Task: estimate the r2SCAN+rVV10 result for SnN2F4 in P-1.
Answer: gap slope with pressure -89.1 meV/GPa, computed gap slope with log volume 1.05 eV, computed least direct gap slope with log volume 1.03 eV and hydrostatic bulk modulus 11.8 GPa

Q: What does r2SCAN give for CaCr2S4 in Imma, no. 74?
A: The gap slope with pressure is -47.3 meV/GPa, the computed gap slope with log volume is 3.38 eV, the computed least direct gap slope with log volume is 3.50 eV, the log moment slope with log volume is 0.38 and the hydrostatic bulk modulus is 71.6 GPa.

Q: What does r2SCAN+rVV10 give for ScPSe2S2 in P-1, no. 2?
A: The gap slope with pressure is -89.9 meV/GPa, the computed gap slope with log volume is 1.80 eV, the computed least direct gap slope with log volume is 2.06 eV and the hydrostatic bulk modulus is 20.0 GPa.

Q: What does r2SCAN give for YBiCu2O2S2 in P4mm, no. 99?
A: The gap slope with pressure is 56.4 meV/GPa, the computed gap slope with log volume is -5.34 eV, the computed least direct gap slope with log volume is -6.37 eV and the hydrostatic bulk modulus is 94.6 GPa.